DFT results

Li5Si2 in R-3m, #166 by r2SCAN+rVV10 => max. eigenvalue of the ω_p tensor 4.66 eV, ħω_p,max − ħω_p,min 0.54 eV
SrCaGa6 in Imma, #74 by r2SCAN+rVV10 => max. eigenvalue of the ω_p tensor 4.57 eV, ħω_p,max − ħω_p,min 3.40 eV
NdSb2 in Cmce by r2SCAN+rVV10 => max. eigenvalue of the ω_p tensor 5.02 eV, ħω_p,max − ħω_p,min 3.99 eV
Ni6HgIn5 in Pmmm by r2SCAN+rVV10 => max. eigenvalue of the ω_p tensor 7.33 eV, ħω_p,max − ħω_p,min 4.26 eV